Computed values

| Formula | Space group | Theory | Result |
|---|---|---|---|
| Ga11Mn4 | P-1 | r²SCAN | energy above the convex hull 73 meV per atom; cohesion energy 3.03 eV/atom; N(EF) 0.34 per eV per atom; unenhanced Sommerfeld coefficient γ 12.2 mJ/(mol K²); crystal density 7.10 g/cm³ |
| Bi2Au9Ca | P63/mmc | r²SCAN | energy above the convex hull 34 meV per atom; cohesion energy 3.32 eV/atom; N(EF) 0.31 per eV per atom; unenhanced Sommerfeld coefficient γ 8.9 mJ/(mol K²); crystal density 14.61 g/cm³; DFT+SOC formation energy -0.183 eV/atom |
| ScNi2Zn3 | P6/mmm | r²SCAN | energy above the convex hull 18 meV per atom; cohesion energy 3.32 eV/atom; N(EF) 0.59 per eV per atom; unenhanced Sommerfeld coefficient γ 8.28 mJ/(mol K²); crystal density 7.03 g/cm³ |
| CuCoSrGe2 | I-4m2 | r²SCAN | energy above the convex hull 40 meV per atom; cohesion energy 3.99 eV/atom; N(EF) 0.47 per eV per atom; unenhanced Sommerfeld coefficient γ 5.55 mJ/(mol K²); crystal density 6.48 g/cm³ |
| Ti2HfB6 | P6/mmm | r²SCAN | energy above the convex hull 23 meV per atom; cohesion energy 6.95 eV/atom; N(EF) 0.11 per eV per atom; unenhanced Sommerfeld coefficient γ 2.34 mJ/(mol K²); crystal density 6.94 g/cm³; DFT+SOC formation energy -1.078 eV/atom |
| Co2Pm5O12 | C2/m | r2SCAN+U | energy above the convex hull 52 meV per atom; N(EF) 0.31 per eV per atom; unenhanced Sommerfeld coefficient γ 14.1 mJ/(mol K²); crystal density 6.65 g/cm³; total magnetic moment without the 4f contribution 3 μB per formula unit |
| InPt4Ca2Si3 | P-4m2 | r²SCAN | energy above the convex hull 52 meV per atom; cohesion energy 5.26 eV/atom; N(EF) 0.44 per eV per atom; unenhanced Sommerfeld coefficient γ 10.4 mJ/(mol K²); crystal density 9.53 g/cm³; DFT+SOC formation energy -0.914 eV/atom |
| Mn3Ni9Ga4 | P4/mmm | r²SCAN | energy above the convex hull 7 meV per atom; cohesion energy 4.29 eV/atom; N(EF) 0.37 per eV per atom; unenhanced Sommerfeld coefficient γ 13.9 mJ/(mol K²); crystal density 8.58 g/cm³ |
| C14 Laves phase Tc2Tb | - | r²SCAN | energy above the convex hull 0.0 meV per atom; N(EF) 1.12 per eV per atom; unenhanced Sommerfeld coefficient γ 7.89 mJ/(mol K²); crystal density 10.71 g/cm³ |
| Cu4Ca3Ge4 | Immm | r²SCAN | energy above the convex hull 7 meV per atom; cohesion energy 3.86 eV/atom; N(EF) 0.38 per eV per atom; unenhanced Sommerfeld coefficient γ 9.7 mJ/(mol K²); crystal density 5.28 g/cm³ |
| Rh4LaSe8 | R-3m | r²SCAN | energy above the convex hull 89 meV per atom; cohesion energy 4.31 eV/atom; N(EF) 0.67 per eV per atom; unenhanced Sommerfeld coefficient γ 20.5 mJ/(mol K²); crystal density 6.39 g/cm³ |
| Pt3Ni3Mo2 | Immm | r²SCAN | energy above the convex hull 86 meV per atom; cohesion energy 5.44 eV/atom; N(EF) 0.80 per eV per atom; unenhanced Sommerfeld coefficient γ 15.04 mJ/(mol K²); crystal density 14.56 g/cm³; DFT+SOC formation energy -0.152 eV/atom |
| Pt2Ca3Ba2 | C2/m | r²SCAN | energy above the convex hull 74 meV per atom; cohesion energy 3.73 eV/atom; N(EF) 0.52 per eV per atom; unenhanced Sommerfeld coefficient γ 8.61 mJ/(mol K²); crystal density 5.45 g/cm³; DFT+SOC formation energy -0.598 eV/atom |
| Sn8MgCa2 | P4/mmm | r²SCAN | energy above the convex hull 105 meV per atom; cohesion energy 3.13 eV/atom; N(EF) 0.41 per eV per atom; unenhanced Sommerfeld coefficient γ 10.8 mJ/(mol K²); crystal density 5.89 g/cm³; DFT+SOC formation energy -0.228 eV/atom |
| ZrCo3Si2 | C2/m | r²SCAN | energy above the convex hull 27 meV per atom; cohesion energy 5.46 eV/atom; N(EF) 0.38 per eV per atom; unenhanced Sommerfeld coefficient γ 5.40 mJ/(mol K²); crystal density 7.00 g/cm³ |
| NiZn2O4 | Imma | r2SCAN+U | energy above the convex hull 75 meV per atom; N(EF) 0.28 per eV per atom; unenhanced Sommerfeld coefficient γ 4.62 mJ/(mol K²); crystal density 5.94 g/cm³ |
| ScHf4Ti | C2 | r²SCAN | energy above the convex hull 33 meV per atom; cohesion energy 5.67 eV/atom; N(EF) 0.64 per eV per atom; unenhanced Sommerfeld coefficient γ 9.12 mJ/(mol K²); crystal density 10.28 g/cm³; DFT+SOC formation energy 0.022 eV/atom |
| Ac3Cu2CmO8 | P4mm | r2SCAN+U | energy above the convex hull 36 meV per atom; N(EF) 0.20 per eV per atom; unenhanced Sommerfeld coefficient γ 0.57 ×10⁻⁴ k_B/K per atom; crystal density 9.28 g/cm³; net magnetisation 0.00 μB per formula unit; DFT+SOC formation energy -2.837 eV/atom |
| BiAu4Ca5 | P4/mmm | r²SCAN | energy above the convex hull 81 meV per atom; cohesion energy 3.46 eV/atom; N(EF) 0.57 per eV per atom; unenhanced Sommerfeld coefficient γ 13.4 mJ/(mol K²); crystal density 8.01 g/cm³; DFT+SOC formation energy -0.823 eV/atom |
| Ni8Ga2P | Immm | r²SCAN | energy above the convex hull 79 meV per atom; cohesion energy 4.52 eV/atom; N(EF) 0.56 per eV per atom; unenhanced Sommerfeld coefficient γ 14.4 mJ/(mol K²); crystal density 8.58 g/cm³ |
| Y6RhTe2 | Pnma | r2SCAN+rVV10 | energy above the convex hull 4 meV per atom; cohesion energy 5.04 eV/atom; N(EF) 0.53 per eV per atom; unenhanced Sommerfeld coefficient γ 11.34 mJ/(mol K²); crystal density 5.91 g/cm³; DFT+SOC formation energy -0.937 eV/atom |
| Au3Rb6O | R-3 | r²SCAN | energy above the convex hull 50 meV per atom; cohesion energy 2.23 eV/atom; N(EF) 0.37 per eV per atom; unenhanced Sommerfeld coefficient γ 8.6 mJ/(mol K²); crystal density 4.42 g/cm³; DFT+SOC formation energy -0.438 eV/atom |
| AgAu3ZnGa | P21/m | r²SCAN | energy above the convex hull 78 meV per atom; cohesion energy 3.01 eV/atom; N(EF) 0.26 per eV per atom; unenhanced Sommerfeld coefficient γ 3.72 mJ/(mol K²); crystal density 13.73 g/cm³; DFT+SOC formation energy -0.106 eV/atom |
| Pt7ZnSi2 | I4/mmm | r²SCAN | energy above the convex hull 0.0 meV per atom; cohesion energy 5.68 eV/atom; N(EF) 0.40 per eV per atom; unenhanced Sommerfeld coefficient γ 9.4 mJ/(mol K²); crystal density 16.23 g/cm³; DFT+SOC formation energy -0.583 eV/atom |
| CaSr8 | I4/mmm | r²SCAN | energy above the convex hull 10 meV per atom; cohesion energy 1.82 eV/atom; N(EF) 0.74 per eV per atom; unenhanced Sommerfeld coefficient γ 15.66 mJ/(mol K²); crystal density 2.47 g/cm³ |
| RuY2LaCa | P4/mmm | r²SCAN | energy above the convex hull 75 meV per atom; cohesion energy 4.27 eV/atom; N(EF) 0.75 per eV per atom; unenhanced Sommerfeld coefficient γ 8.85 mJ/(mol K²); crystal density 4.52 g/cm³ |
| Ga8Cu4Yb | I4/mmm | r²SCAN | energy above the convex hull 40 meV per atom; cohesion energy 3.31 eV/atom; N(EF) 0.28 per eV per atom; unenhanced Sommerfeld coefficient γ 8.6 mJ/(mol K²); crystal density 8.30 g/cm³; DFT+SOC formation energy -0.214 eV/atom |
| AuSrO2 | Pmma | r²SCAN | energy above the convex hull 130 meV per atom; cohesion energy 4.33 eV/atom; N(EF) 0.12 per eV per atom; unenhanced Sommerfeld coefficient γ 1.16 mJ/(mol K²); crystal density 8.48 g/cm³; DFT+SOC formation energy -1.613 eV/atom |
| Cu3Sr2BaO6 | P4/mmm | r²SCAN | energy above the convex hull 94 meV per atom; cohesion energy 4.68 eV/atom; N(EF) 0.52 per eV per atom; unenhanced Sommerfeld coefficient γ 14.6 mJ/(mol K²); crystal density 5.58 g/cm³ |
| BaRhBiSb | P4/nmm | r2SCAN+rVV10 | energy above the convex hull 58 meV per atom; cohesion energy 4.11 eV/atom; N(EF) 0.71 per eV per atom; unenhanced Sommerfeld coefficient γ 6.68 mJ/(mol K²); crystal density 7.97 g/cm³; DFT+SOC formation energy -0.768 eV/atom |
| Y4PTe2Se | P2/m | r2SCAN+rVV10 | energy above the convex hull 8 meV per atom; cohesion energy 5.41 eV/atom; N(EF) 0.37 per eV per atom; unenhanced Sommerfeld coefficient γ 6.88 mJ/(mol K²); crystal density 5.75 g/cm³; DFT+SOC formation energy -1.830 eV/atom |
| IrCu2Ba2O6 | R-3m | r²SCAN | energy above the convex hull 68 meV per atom; cohesion energy 4.87 eV/atom; N(EF) 0.27 per eV per atom; unenhanced Sommerfeld coefficient γ 7.0 mJ/(mol K²); crystal density 7.34 g/cm³; DFT+SOC formation energy -1.609 eV/atom |